Computed values

a-Si0.91Ca0.09O1.586N0.216 by r2SCAN+rVV10 (remark: a learned potential made the glass; the cells have voids) => ρ 2.46 g/cm3
Ti3VC2Sb2 (P3m1) by DFT-r2SCAN => mass density 6.59 g/cm3, decomposition energy (negative if stable) 33 meV/atom, cohesive energy E_c 5.54 eV atom⁻¹, total density of states (TDOS) at E_F 0.43 per eV per atom
CdGa2O4 (Imma) by DFT-HSE06 => mass density 6.598 g/cm3, average nearest-neighbor distance ⟨d_NN⟩ 1.944 Å, lattice constant a 5.957 Å, b-axis length 6.203 Å, lattice constant c 8.605 Å, avg. distance from Cd to its 6 NNs 2.230 Å; vs observed: CdGa2O4 (spinel, Fd-3m): density = 6.62 g/cm³ (X-ray density)
PdO2 (Pnnm) by DFT-r2SCAN => mass density 7.33 g/cm3, decomposition energy (negative if stable) -19 meV/atom, cohesive energy E_c 3.71 eV atom⁻¹; vs observed: PdO2 (rutile, P42/mnm): density = 7.44 g/cm³ (powder, pycnometric)